DFT results

## NiCdF₆ (R-3, rhombohedral)
PET-OMat-S (machine-learned potential) results
unit-cell volume (hexagonal axes): 317.2 Å³
number of formula units Z: 3

## InAlTe₂ (R-3m, rhombohedral)
PBEsol results
unit-cell volume (hexagonal axes): 335.5 Å³
number of atoms in the cell: 12

## CuAu-type NbIr
revPBE+D3 results
unit-cell volume (Z = 1): 30.68 Å³

## Ca₂MgAg₃Al₄ (P-4m2, tetragonal)
r2SCAN results
unit-cell volume (Z = 1): 211.7 Å³
volume per atom: 21.17 Å³

## zinc blende indium antimonide (F-43m, cubic)
PBE+D3 results
unit-cell volume: 280.2 Å³
number of formula units Z: 4
volume per atom: 35.03 Å³

## Sc₂TiNbGe₂ (P-4m2, tetragonal)
MACE-MPA-0 (machine-learned potential) results
unit-cell volume (6 atoms): 111.2 Å³

## CaScNi₂Ga₂ (P-3m1, trigonal)
PBEsol results
unit-cell volume (Z = 1): 104.4 Å³
volume per atom: 17.41 Å³

## MgPd₅ (Cmmm, orthorhombic)
PET-MAD-S 1.6 (machine-learned potential) results
unit-cell volume: 180.2 Å³
number of formula units Z: 2

## InAlTe₃ (R3m, rhombohedral)
optB88-vdW results
unit-cell volume (hexagonal axes): 456.1 Å³
number of formula units Z: 3

## AlPb₂NbO₆ (Pmm2, orthorhombic)
PBE results
unit-cell volume (10 atoms): 126.9 Å³
volume per atom: 12.69 Å³

## MgAg2GeS4 (I-42m)
PBEsol results
unit-cell volume (16 atoms): 349.2 Å³

## ZnGeO₂ (Cm, monoclinic)
LDA results
unit-cell volume: 190.4 Å³
number of atoms in the cell: 16
volume per atom: 11.90 Å³

## Sr₂HfO₃F₂ (P4/nmm, tetragonal)
SevenNet-l3i5 (machine-learned potential) results
unit-cell volume: 254.4 Å³
number of formula units Z: 2

## Cs6SI4 (R-3c)
r²SCAN+rVV10 results
unit-cell volume (hexagonal axes, Z = 6): 3410 Å³
volume per atom: 51.67 Å³

## TiCu₂Al (Fm-3m, cubic)
LDA results
unit-cell volume: 204.7 Å³
number of formula units Z: 4
volume per atom: 12.79 Å³

## NaCrTi₂O₆ (C2/m, monoclinic)
r²SCAN+rVV10 results
unit-cell volume: 248.2 Å³
number of formula units Z: 2

## scandia (Sc₂O₃) (R-3c, rhombohedral)
MACE-MPA-0 (machine-learned potential) results
unit-cell volume (hexagonal axes, Z = 6): 358.6 Å³
volume per atom: 11.95 Å³

## Ta₂CrCo (P4/mmm, tetragonal)
optB86b-vdW results
unit-cell volume (Z = 1): 57.02 Å³

## NdZrH₄ (I4₁/amd, tetragonal)
r2SCAN results
unit-cell volume (Z = 4): 268.3 Å³

## Te₂SO₇ (Pmn2₁, orthorhombic)
r2SCAN results
unit-cell volume (Z = 2): 296.0 Å³

## CsSrCl3 (P4/mbm)
PET-OMat-S+D3(BJ) (machine-learned potential) results
unit-cell volume: 352.0 Å³
number of formula units Z: 2

## Pb2SeTe (P4/mmm)
PET-MAD-S 1.6 (machine-learned potential) results
unit-cell volume (4 atoms): 130.1 Å³

## double perovskite Ba₂YSbO₆
PBEsol results
unit-cell volume (40 atoms): 592.4 Å³
volume per atom: 14.81 Å³

## Ba₂AlSnP (P2₁/m, monoclinic)
SevenNet-0 (machine-learned potential) results
unit-cell volume: 359.3 Å³
number of atoms in the cell: 10

## gold(III) phosphate (AuPO₄) (C2/c, monoclinic)
r²SCAN+rVV10 results
unit-cell volume (24 atoms): 323.5 Å³

## CdZn₄Se₄Te (Imm2, orthorhombic)
Stillinger-Weber (force field) results
unit-cell volume: 496.3 Å³
number of formula units Z: 2
volume per atom: 24.82 Å³

## Ba₈PtZn₂ (C2/m, monoclinic)
r²SCAN+rVV10 results
unit-cell volume (Z = 2): 1111 Å³

## TaSe3 (P21/m)
r2SCAN results
unit-cell volume (8 atoms): 176.5 Å³

## YTlSe₂ (P6₃/mmc, hexagonal)
PET-OMAD-S (machine-learned potential) results
unit-cell volume: 222.1 Å³
number of atoms in the cell: 8

## SiGa (I-4m2, tetragonal)
PBE results
unit-cell volume: 69.68 Å³
number of atoms in the cell: 4
volume per atom: 17.42 Å³

## Sn3PbTe4 (Pm-3m)
PBEsol results
unit-cell volume (8 atoms): 252.8 Å³
volume per atom: 31.61 Å³

## HfPtS₃Se (Cm, monoclinic)
r²SCAN+rVV10 results
unit-cell volume (Z = 2): 261.3 Å³